First-principles data

When InGaAlAs3 in Imm2 is calculated with PET-OMat-S (machine-learned potential), the cell volume V (Z = 2) is 306.5 Å³.

We ran PET-OMAD-S (machine-learned potential) on BaZn2Al3 in P6/mmm and found that its cell volume V is 121.5 Å³, its number of atoms in the cell is 6 and its volume per atom is 20.25 Å³.

When NaAgCu2O4 in C2/m is calculated with HSE, the unit cell volume is 197.6 Å³ and the number of atoms in the cell is 16.

When Si2AlMo2N5 in R3m is calculated with PET-OMat-S (machine-learned potential), the cell volume V (hexagonal axes, 30 atoms) is 271.3 Å³.

We ran DFT-LDA on LuAsO4 in I41/amd and found that its cell volume V (24 atoms) is 294.8 Å³.

When NbCoNi in Cmcm is calculated with r²SCAN, the volume of the conventional unit cell is 153.6 Å³, the number of formula units Z is 4 and the volume per atom is 12.80 Å³.

We ran PBEsol+D3(BJ) on Ga2SeS in Cm and found that its unit cell volume is 529.0 Å³ and its number of formula units Z is 6.

We ran PET-OMat-S (machine-learned potential) on half-Heusler HfNiSn in F-43m and found that its unit cell volume (Z = 4) is 227.3 Å³.

We ran HSE on CaCu2As2 in P-3m1 and found that its volume of the conventional unit cell is 96.73 Å³, its number of atoms in the cell is 5 and its volume per atom is 19.35 Å³.

When Y3AgPd2Si2Ge in Amm2 is calculated with SevenNet-0 (machine-learned potential), the cell volume V (18 atoms) is 352.7 Å³.

When L10 FeNi in P4/mmm is calculated with GGA-PBEsol, the unit cell volume (2 atoms) is 21.51 Å³.

When PbSnSbBi in R3m is calculated with AM05 (remark: doubtful: it relaxed to a cell whose proportions differ from the given one's by over 8%), the unit cell volume (hexagonal axes, 12 atoms) is 411.9 Å³ and the volume per atom is 34.32 Å³.

When A-type Gd2O3 is calculated with rigid-ion Morse (force field), the unit cell volume (Z = 1) is 74.34 Å³.

When Ni7Ge in Fm-3m is calculated with r²SCAN+rVV10, the unit cell volume (32 atoms) is 342.3 Å³.

When K2MgTe2 in Ibam is calculated with r²SCAN, the volume of the unit cell (Z = 4) is 757.0 Å³ and the volume per atom is 37.85 Å³.

When Zn3N2 in P63mc is calculated with r²SCAN, the unit cell volume (Z = 2) is 129.4 Å³.

When BaMgS2 in Pmmn is calculated with GGA-PBEsol, the volume of the conventional unit cell (Z = 2) is 197.6 Å³ and the volume per atom is 24.70 Å³.

We ran r²SCAN on TiCrSi2 in Pmn21 and found that its unit cell volume is 110.9 Å³ and its number of formula units Z is 2.

When YAlGa4N6 in Cm is calculated with GGA-PBEsol, the cell volume V is 290.4 Å³ and the number of formula units Z is 2.

We ran r²SCAN on Hf3Ti3In2 in C222 and found that its unit cell volume is 318.9 Å³ and its number of formula units Z is 2.

When Mg2CdZnSe3S in Amm2 is calculated with AM05, the volume of the unit cell is 401.1 Å³ and the number of formula units Z is 2.

When GeSi2O6 in C2 is calculated with DFT-LDA, the cell volume is 217.8 Å³, the number of atoms in the cell is 18 and the volume per atom is 12.10 Å³.

We ran r²SCAN on SrZn2O3 in Immm and found that its cell volume is 147.7 Å³ and its number of formula units Z is 2.

We ran GGA-PBE on FePb2TaO6 in Fm-3m (remark: not the ground state) and found that its unit-cell volume is 526.9 Å³, its number of atoms in the cell is 40 and its volume per atom is 13.17 Å³.

We ran PET-OMat-S (machine-learned potential) on N-Nb2O5 and found that its cell volume (112 atoms) is 1659 Å³.

When Ag2SiO5 in P1 is calculated with r²SCAN, the unit cell volume is 2049 Å³ and the number of formula units Z is 16.

When Ba2Zr2Se3Te3 in P-6m2 is calculated with GGA-PBEsol, the cell volume V is 312.8 Å³ and the number of formula units Z is 1.

When Ga3AlN4 in Cmc21 is calculated with HSE, the unit cell volume is 355.8 Å³, the number of atoms in the cell is 32 and the volume per atom is 11.12 Å³.

We ran r²SCAN-L on beta-K3AlF6 in I4/m and found that its volume of the conventional unit cell (Z = 10) is 1500 Å³ and its volume per atom is 15.00 Å³.

We ran GGA-PBEsol on rock salt NaCl in Fm-3m and found that its conventional cell volume is 176.6 Å³ and its number of formula units Z is 4.

When V14Cd3C7 in R3m is calculated with r²SCAN, the cell volume V (hexagonal axes) is 858.2 Å³ and the number of atoms in the cell is 72.

We ran PET-OMat-S (machine-learned potential) on Ga3AlP4 in Pmm2 and found that its unit cell volume is 167.0 Å³, its number of formula units Z is 1 and its volume per atom is 20.87 Å³.